First-principles data

Within r2SCAN+rVV10, La₈Ge₃AsTe₄ [No. 166] is found to have an electronic density of states N(E_F) with SO coupling of 0.20 per eV per atom.
Within r²SCAN, the LaPt₃Si (112) surface [No. 99] is found to have a surface energy of 1.36 J/m^2.
sulvanite Cu₃VS₄ was studied in r²SCAN, where its K/G equals 1.67, its longitudinal wave speed c_L equals 4.61 km/s, its transverse elastic wave velocity v_t equals 2.66 km/s, its average sound velocity equals 2.95 km/s, its Debye temp. equals 327 K and its minimum phonon thermal conductivity equals 0.76 W m⁻¹ K⁻¹.
Tl2PbUSe4 [P2/m] was studied in r2SCAN+rVV10, where its N_v at 300 K equals 1.5e+20 per cm³, its energy separation to the next valence band of the same spin equals 0.07 eV and its energy separation between the spin-up and spin-down valence-band maxima equals 0.17 eV.
KMgPuCl₆ [No. 163] was studied in HSE, where its computed E_gap equals 3.62 eV.
Within B3LYP, PtWO4 [Cmmm] is found to have a ΔE_f of -1.53 eV/atom.
Within r²SCAN, Ti2AuGa2 [P4/mbm] is found to have a N(E_F) of 0.40 per eV per atom.
Within r²SCAN, LaNbRh₂Sb₂ [No. 31] is found to have a computed direct gap E_g^dir of 0.85 eV and a computed band gap in the presence of spin-orbit coupling of 0.69 eV.
Au [No. 225] was studied in r²SCAN, where its compression modulus equals 154 GPa. In experiments on it, the bulk modulus is 167 GPa (fcc, commercial purity).
Within r2SCAN with HSE06 band edges, the Si (111)–MgRh interface (remark: this method failed its lab check) is found to have an n-type Schottky barrier height of 0.44 eV and a p-type Schottky barrier height of 0.68 eV.
Within r2SCAN+SOC, Ti₄As₅ [No. 87] is found to have a DOS near E_F (about ±0.2 eV) of 0.386 states/eV per atom.
monoclinic NdNbO₄ was studied in r²SCAN, where its centre of the most intense infrared absorption band equals 603 cm⁻¹, its integrated intensity of the strongest infrared absorption band equals 1647 km/mol, its ΣI_IR equals 6504 km/mol and its max. polar LO freq. equals 837 cm⁻¹.
Ca2PuO4 [Pbam] was studied in r²SCAN, where its energy above hull (E_hull) equals 36 meV/atom, its cohesive energy equals 6.02 eV/atom, its ρ_calc equals 6.44 g cm⁻³ and its formation enthalpy with spin-orbit coupling equals -3.362 eV/atom.
CrNi₆Cu [No. 123] was studied in r²SCAN, where its color coordinate L* equals 87, its a* value equals 0.00, its b* equals 3 and its C*_ab equals 3.
S-site As in SbPS₄ [No. 2] (atomic position 2i: 0.2, 0.87, 0.75) was studied in r2SCAN+rVV10 with HSE06 band edges, where its E(0/+1) - E_VBM equals 1.02 eV, its donor ionization energy (0/+1) equals 1.72 eV, its acceptor ionization energy (-1/0) equals 1.04 eV and its E_CBM - E(-1/0) equals 1.71 eV.
La₂ScAlO₆ [No. 14] was studied in r²SCAN, where its energy above hull (E_hull) equals 17 meV/atom, its cohesive energy equals 6.96 eV/atom and its ρ_calc equals 6.12 g cm⁻³.
Within GGA-PBEsol, Hf₃N₄ [No. 166] is found to have a lowest zone-center optical phonon frequency (negative if imaginary) of 62.77 cm⁻¹.
Within r²SCAN, ordered In₀.₂Ga₀.₈N [No. 119] is found to have a lowest zone-center optical phonon frequency (negative if imaginary) of 98.76 cm⁻¹, a one-third of the trace of the high-frequency dielectric tensor of 6.056 and a zero-frequency electronic refractive index (directional average) of 2.461.
Within HSE, CaGeF4 [Amm2] is found to have a computed E_gap of 5.19 eV.
Within GGA-PBEsol, Si-site Ge (10-fold site) in Co₂AuSi₄ [No. 166] (substituted fraction x = 1/16) is found to have a DOS near E_F (about ±0.4 eV) of 0.399 states/eV per atom.
Within r2SCAN with HSE06 band edges, Bi-site Nd in gamma-BiB₃O₆ (in the growth regime where the defect forms most readily) is found to have a defect formation energy at the valence band maximum (q = 0) of 0.15 eV.
Within r²SCAN, TiFeAs [No. 62] is found to have a V_zz(As) of 3.20 ×10²¹ V/m², an asymmetry parameter η of the As EFG tensor of 0.20, a modulus of the arsenic nuclear quadrupole coupling e²Qq/h of 24.1 MHz and a highest As NQR frequency of 12.1 MHz.
Mn3Co5 [Cmmm] was studied in r²SCAN, where its 44 component of the elastic stiffness tensor in Voigt notation equals 84.6 GPa, its 55 component of the elastic stiffness tensor in Voigt notation equals 145 GPa and its 66 component of the elastic stiffness tensor in Voigt notation equals 142 GPa.
HfCuGa [No. 187] was studied in r²SCAN, where its plasma frequency ω_p equals 2.89 eV, its rms band velocity at the Fermi level equals 5.08 ×10⁵ m/s, its figure of merit ρ_0λ equals 31.9 ×10⁻¹⁶ Ω m², its minimum plasma frequency equals 2.05 eV, its largest intraband plasma frequency equals 3.22 eV and its resistivity × MFP along the best axis equals 26.4 ×10⁻¹⁶ Ω m².